First-principles data

compound	symmetry	theory	net magnetic moment [μB/formula unit]
YKTe₂	No. 166	r²SCAN+rVV10	0.00